{"formula": "In2S3", "sg": "I41/amd", "case": "Zr on In's site, site 16h at 0 0.02 0.67", "xc": "HSE06", "remark": "further charges may be stable", "E(1+/0) - E_VBM [eV]": 1.85, "donor ionization energy (1+/0) [eV]": 0.02}
{"formula": "tetragonal BaAu2Sn4", "sg": "P4_2/mnm", "xc": "r²SCAN", "Ba-site field-gradient asymmetry parameter": 0.96, "magnitude of C_Q(Ba) [MHz]": 6.11, "position of the highest-frequency peak in the barium NQR spectrum [MHz]": 3.49, "EFG V_zz (Sn) [×10²¹ V/m²]": -9.68, "Sn-site field-gradient asymmetry parameter": 0.35}
{"formula": "orthorhombic vanadium(IV) oxide (VO2)", "sg": "Pmma", "case": "v(V)^{0} center, Wyck. 2f, frac. coords [0.25, 0.5, 0.73], V-rich regime", "xc": "r²SCAN+U", "formation energy [eV]": 5.98}
{"formula": "CsBeVS3", "sg": "P21/m", "xc": "r²SCAN", "total magnetic moment per atom [Bohr magnetons per atom]": 0.00}
{"formula": "rhombohedral La2N", "sg": "R-3m", "xc": "r²SCAN+rVV10", "density of electronic states at ε_F [per eV per atom]": 0.32}
{"formula": "monoclinic Ca3Ag4Sn2", "sg": "C2/m", "xc": "r²SCAN", "density of electronic states at ε_F [per eV per atom]": 0.54}
{"formula": "cubic ScCo4In(110) surface", "sg": "F-43m", "xc": "r²SCAN", "work function Φ [eV]": 4.16}
{"formula": "ilmenite-type MgGeO3", "sg": "R-3", "case": "-1.5% biaxial strain in the (10-10) plane", "xc": "rigid-ion Morse (force field)", "lowest zone-center optical phonon frequency (negative if imaginary) [cm-1]": 207.8}
{"formula": "C6H12CaN4O9S2", "sg": "P-1", "xc": "r²SCAN+rVV10", "EFG V_zz (Ca) [×10²¹ V/m²]": -0.87, "Ca-site field-gradient asymmetry parameter": 0.63, "magnitude of C_Q(Ca) [MHz]": 0.861, "position of the highest-frequency peak in the calcium NQR spectrum [MHz]": 0.177}
{"formula": "orthorhombic SrMgSb2", "sg": "Pnma", "xc": "r²SCAN+rVV10", "plasma energy [eV]": 0.88, "v_F,rms [×10⁵ m/s]": 4.28, "product of resistivity and mean free path [×10⁻¹⁶ Ω m²]": 437, "plasma frequency along the direction where it is lowest [eV]": 0.12, "largest principal plasma frequency [eV]": 1.40, "figure of merit ρλ along the optimal transport axis [×10⁻¹⁶ Ω m²]": 199}
{"formula": "tetragonal Ir2CoAl3", "sg": "P4/mmm", "xc": "HSE06", "remark": "doubtful: it includes the strain energy of another functional's geometry", "ΔH_f [eV atom⁻¹]": -1.01}
{"formula": "monoclinic Tl4TiS4", "sg": "P2_1/c", "xc": "HSE06", "theoretical bandgap [eV]": 2.94}